Calculated properties

When CaTa7O9 (space group P4/mmm) is calculated with r2SCAN, the conventional cell volume is 212.5 Å³ and the number of atoms in the cell is 17.

We ran PBEsol on rhombohedral RbPtF6 (space group R-3m) and found that its unit cell volume (hexagonal axes) is 394.7 Å³, its number of atoms in the cell is 24 and its volume per atom is 16.44 Å³.

When AuPdIn (space group P63/mmc) is calculated with MACE-MPA-0 (machine-learned potential), the volume of the conventional unit cell (Z = 2) is 109.5 Å³.

When post-perovskite CaSnO3 is calculated with PET-OMat-S (machine-learned potential), the cell volume (20 atoms) is 253.7 Å³.